La3In4Ge2 [C2/m] was studied in DFT-r2SCAN, where its unit cell volume (Z = 2) equals 502.0 Å³.

Within rev-vdW-DF2, BF2 [P42/mnm] (remark: doubtful: two programs disagree under rev-vdW-DF2) is found to have a unit cell volume of 72.99 Å³ and a number of formula units Z of 2.

NaAsH2 [Cm] was studied in DFT (LDA), where its unit cell volume equals 120.2 Å³ and its number of atoms in the cell equals 8.

CdBr2 [P3m1] was studied in rVV10, where its unit cell volume equals 264.8 Å³ and its number of atoms in the cell equals 9.

IrCoGeSi [P21] was studied in PET-OMat-S (machine-learned potential), where its unit cell volume equals 106.7 Å³ and its number of formula units Z equals 2.

WZ GaAs was studied in PET-OMat-S (machine-learned potential), where its unit cell volume (4 atoms) equals 95.25 Å³ and its volume per atom equals 23.81 Å³.

Sn5SiGe4 [Cm] was studied in GFN1-xTB (tight binding), where its unit cell volume equals 558.9 Å³, its number of atoms in the cell equals 20 and its volume per atom equals 27.95 Å³.

Sr2Bi2O2Se3 [C2/m] was studied in MACE-MPA-0 (machine-learned potential), where its unit cell volume equals 459.0 Å³, its number of formula units Z equals 2 and its volume per atom equals 25.50 Å³.

Ti16Fe15Ge [Fm-3m] was studied in DFT-r2SCAN, where its unit cell volume (128 atoms) equals 1745 Å³.

InH2F [P4/mmm] was studied in SCAN, where its unit cell volume (Z = 1) equals 59.83 Å³.

NiNbAl2 [P4/mmm] was studied in PET-OMat-S (machine-learned potential), where its unit cell volume equals 58.56 Å³ and its number of atoms in the cell equals 4.

Ba2Cu3O5 [Cmmm] was studied in DFT (LDA), where its unit cell volume (20 atoms) equals 286.2 Å³.

Within DFT-r2SCAN, TiVMoCo [P4mm] is found to have a unit cell volume of 54.74 Å³ and a number of formula units Z of 1.

Within DFT-r2SCAN, Zn2GaAsN4 [Pmn21] is found to have a unit cell volume (Z = 2) of 182.1 Å³.

Within DFT-PBE, Co2AgSn [Fm-3m] (remark: not the ground state) is found to have a unit cell volume of 235.0 Å³ and a number of atoms in the cell of 16.

Within DFT-PBEsol, AgAl4 [I4/mmm] is found to have a unit cell volume of 162.1 Å³ and a number of formula units Z of 2.

Within DFT-HSE06, CuBe2GaTe4 [I-42m] is found to have a unit cell volume (16 atoms) of 398.2 Å³ and a volume per atom of 24.89 Å³.

Within DFT-PBEsol, CdZnSiO4 [P2/m] is found to have a unit cell volume of 140.1 Å³ and a number of formula units Z of 2.

AlGaI6O18 [P3] was studied in DFT-r2SCAN, where its unit cell volume equals 376.8 Å³ and its number of atoms in the cell equals 26.

RbMnBr3 [P63/mmc] was studied in DFT-PBEsol (remark: not the ground state), where its unit cell volume (10 atoms) equals 302.7 Å³ and its volume per atom equals 30.27 Å³.

Within DFT-r2SCAN, K2CrO4 [P-3m1] is found to have a unit cell volume (Z = 2) of 243.3 Å³ and a volume per atom of 17.38 Å³.

LiPt14TcO16 [P-1] was studied in DFT-r2SCAN, where its unit cell volume (Z = 1) equals 408.0 Å³ and its volume per atom equals 12.75 Å³.

MoNi2 [P6/mmm] was studied in DFT (LDA), where its unit cell volume (3 atoms) equals 34.66 Å³ and its volume per atom equals 11.55 Å³.

LiInGe2O6 [C2/c] was studied in DFT-r2SCAN, where its unit cell volume (Z = 4) equals 485.6 Å³.

AlNbO4 [I41md] was studied in DFT-r2SCAN, where its unit cell volume equals 247.4 Å³ and its number of formula units Z equals 4.

CdHg5S2Te4 [P3m1] was studied in DFT-r2SCAN, where its unit cell volume (Z = 1) equals 387.0 Å³.

Within DFT-r2SCAN, YMgAl [P-62m] is found to have a unit cell volume of 213.6 Å³ and a number of formula units Z of 3.

RbAgF4 [C2/m] was studied in DFT-r2SCAN, where its unit cell volume equals 228.4 Å³ and its number of atoms in the cell equals 12.

Within DFT-r2SCAN, Na3HgF7 [Cm] is found to have a unit cell volume of 307.6 Å³ and a number of formula units Z of 2.

Au2MnGeSe4 [I-42m] was studied in DFT-PBEsol, where its unit cell volume equals 388.8 Å³, its number of formula units Z equals 2 and its volume per atom equals 24.30 Å³.

RbTaO3 [R3m] was studied in r2SCANh, where its unit cell volume (hexagonal axes) equals 197.6 Å³ and its number of atoms in the cell equals 15.

Within MACE-MPA-0 (machine-learned potential), HfTiO4 [Pc] is found to have a unit cell volume of 132.7 Å³ and a number of atoms in the cell of 12.